{"formula": "NiSi(001)/Si(001), H interstitial at the interface", "case": "2D concentration of 1.12×10¹⁴ atoms per cm²", "xc": "HSE", "remark": "the contact is strongly strained; an idealized interface; the same calculation in r2SCAN failed its lab check", "interface segregation energy E_seg with respect to bulk Si [eV]": -1.86, "interface segregation energy with respect to a bulk-like site in NiSi [eV]": -1.06, "impurity energy in bulk NiSi relative to bulk silicon [eV]": -0.80}